When Zr₂Te in Pnma (at 300 K) is calculated with r2SCAN, the phonon frequency below which 50% of the heat is carried is 49 cm⁻¹ and the phonon frequency below which 90% of the heat is carried is 118 cm⁻¹. When the Si(Sb) defect (site 1 of 4) in In₂Al₅Sb₇ in Imm2 (1 in 14) is calculated with r2SCAN, the cell parameter a is 4.405 Å, the b-axis lattice constant is 30.96 Å, the lattice parameter c is 6.245 Å, the ⟨d⟩ from the doped site to its 4 NNs is 2.517 Å and the ΔV_atom/V_atom is -1.744 %. We ran r2SCAN on SrScGe in P4/nmm and found that its Sc quadrupolar coupling constant CQ (absolute value) is 5.03 MHz, its max. NQR freq. (Sc) is 1.08 MHz, its main component Vzz of the EFG tensor at Ge is 2.91 ×10²¹ V/m², its ηQ(Ge) is 0.00, its Ge quadrupolar coupling constant CQ (absolute value) is 13.8 MHz and its max. NQR freq. (Ge) is 2.29 MHz. When lanthanum cobalt manganite in C2/m is calculated with r2SCAN+U, the E above hull is 0.0 meV per atom and the calculated density is 6.87 g/cm^3. When NiAgSn₂ in P3̄m1 is calculated with r2SCAN, the ε2 at 3 eV excluding the intraband (Drude) term is 13 and the ε2 at 5 eV excluding the intraband (Drude) term is 5.1. When Sr₂YPtO₆ in Fm3̄m is calculated with HSE06, the calculated band gap is 0.00 eV. We ran r2SCAN on Sr₂Bi₂O₂S₃ in C2/m (at 300 K) and found that its phonon frequency below which 50% of the heat is carried is 48 cm⁻¹ and its phonon frequency below which 90% of the heat is carried is 216 cm⁻¹. We ran r2SCAN and r2SCAN+rVV10 on MgHg₂Se₂S in Cmc2₁ and found that its index of refraction for a-polarized light is 2.697, its nb is 2.690 and its refractive index for polarisation parallel to the c-axis is 2.689. When Sr₅Mg₄In₄ in I4/m is calculated with r2SCAN, the magnetic moment at the In site is 0.05 Bohr magnetons. We ran r2SCAN on LaCeO2Se in P3m1 and found that its La 5d orbital occupancy per atom is 1.3, its barycentre of the filled part of the La 5d band referenced to the valence band edge Ev is -4.58 eV, its La 4f orbital occupancy per atom is 0.2, its barycentre of the filled part of the La 4f band referenced to the valence band edge Ev is -3.78 eV, its Ce 5d orbital occupancy per atom is 1.3 and its barycentre of the filled part of the Ce 5d band referenced to the valence band edge Ev is -4.55 eV. When GeSc₂Te₄ in R3̄m is calculated with rVV10, the min. optical phonon freq. at Γ (imag. as negative) is 41.30 cm⁻¹. When Fe₂Pt₈Zn in C2/m is calculated with r2SCAN+SOC, the orbital magnetic moment of iron with spins along the b axis is 0.045 Bohr magnetons and the orbital contribution to the Fe magnetic moment with spins oriented along [0.03 0 1] is 0.055 Bohr magnetons. When free carriers (electrons) in C₁₁H₉CuIN₃O in P1̄ is calculated with HSE06+SOC, the 900 K Seebeck coefficient when doped to 1e+18 carriers per cubic centimeter is -726 μV/K, the 900 K Seebeck coefficient when doped to 1e+19 carriers per cubic centimeter is -527 μV/K, the 900 K Seebeck coefficient when doped to 1e+20 carriers per cubic centimeter is -329 μV/K and the 900 K Seebeck coefficient when doped to 1e+21 carriers per cubic centimeter is -126 μV/K. We ran r2SCAN on LiPtRhO₄ in Imma and found that its E above hull is 0.0 meV per atom, its cohesive energy (E_coh) is 4.58 eV/atom, its calculated density is 7.72 g/cm^3 and its heat of formation with spin-orbit effects included is -1.152 eV/atom. When Sc₃CoIn₂ in P4/mmm is calculated with PBEsol, the polycrystalline transverse sound velocity is 2.552 km s⁻¹ and the ΘD (elastic) is 316.4 K. When BaPbSe₂ in I4₁/amd is calculated with r2SCAN+rVV10, the calculated density is 6.40 g/cm^3, the formation energy with respect to competing phases is 22 meV per atom and the cohesive energy (E_coh) is 4.19 eV/atom.